Computed values

Q: What does r2SCAN+rVV10 give for C10H12CuN8S2 [No. 14]?
A: The electric field gradient (EFG) Vzz at copper nuclei is -9.10 ×10²¹ V/m², the electric field gradient asymmetry η at the copper nucleus is 0.15, the Cu NQCC (absolute value) is 48.4 MHz, the highest pure quadrupole resonance frequency of copper is 24.3 MHz, the electric field gradient (EFG) Vzz at sulfur nuclei is 20.2 ×10²¹ V/m² and the electric field gradient asymmetry η at the sulfur nucleus is 0.10.

Q: What does r²SCAN give for CaSn2O4 [No. 74]?
A: The electric field gradient (EFG) Vzz at calcium nuclei is -4.67 ×10²¹ V/m², the electric field gradient asymmetry η at the calcium nucleus is 0.34, the Ca NQCC (absolute value) is 4.61 MHz and the highest pure quadrupole resonance frequency of calcium is 0.976 MHz.

Task: estimate the r²SCAN result for Y2Cu6Al [P-3m1].
Answer: electric field gradient (EFG) Vzz at aluminum nuclei 0.61 ×10²¹ V/m², electric field gradient asymmetry η at the aluminum nucleus 0.00, Al NQCC (absolute value) 2.18 MHz and highest pure quadrupole resonance frequency of aluminum 0.653 MHz

Q: What does r²SCAN give for Ta2W5Mo [No. 55]?
A: The electric field gradient (EFG) Vzz at tantalum nuclei is 3.50 ×10²¹ V/m², the electric field gradient asymmetry η at the tantalum nucleus is 0.71, the Ta NQCC (absolute value) is 268 MHz, the highest pure quadrupole resonance frequency of tantalum is 54.5 MHz, the electric field gradient (EFG) Vzz at molybdenum nuclei is 1.86 ×10²¹ V/m² and the electric field gradient asymmetry η at the molybdenum nucleus is 0.72.

Q: What does r²SCAN give for KFeInH6 [No. 149]?
A: The electric field gradient (EFG) Vzz at potassium nuclei is -2.76 ×10²¹ V/m², the electric field gradient asymmetry η at the potassium nucleus is 0.00, the K NQCC (absolute value) is 4.02 MHz, the highest pure quadrupole resonance frequency of potassium is 2.01 MHz, the electric field gradient (EFG) Vzz at iron nuclei is 0.77 ×10²¹ V/m² and the electric field gradient asymmetry η at the iron nucleus is 0.00.

Q: What does r²SCAN give for CaAu4Ge2 [No. 12]?
A: The electric field gradient (EFG) Vzz at calcium nuclei is 1.34 ×10²¹ V/m², the electric field gradient asymmetry η at the calcium nucleus is 0.39, the Ca NQCC (absolute value) is 1.32 MHz, the highest pure quadrupole resonance frequency of calcium is 0.279 MHz, the electric field gradient (EFG) Vzz at germanium nuclei is 5.49 ×10²¹ V/m² and the electric field gradient asymmetry η at the germanium nucleus is 0.63.

Q: What does r2SCAN+rVV10 give for BaAgTe2Se4 [No. 121]?
A: The electric field gradient (EFG) Vzz at tellurium nuclei is -64.4 ×10²¹ V/m², the electric field gradient asymmetry η at the tellurium nucleus is 0.00, the electric field gradient (EFG) Vzz at selenium nuclei is 40.2 ×10²¹ V/m² and the electric field gradient asymmetry η at the selenium nucleus is 0.38.

Task: estimate the r²SCAN result for Li2Sc2USe6 [No. 12].
Answer: electric field gradient (EFG) Vzz at lithium nuclei 0.012 ×10²¹ V/m², electric field gradient asymmetry η at the lithium nucleus 0.20, Li NQCC (absolute value) 0.012 MHz, highest pure quadrupole resonance frequency of lithium 0.006 MHz, electric field gradient (EFG) Vzz at scandium nuclei 0.65 ×10²¹ V/m² and electric field gradient asymmetry η at the scandium nucleus 0.06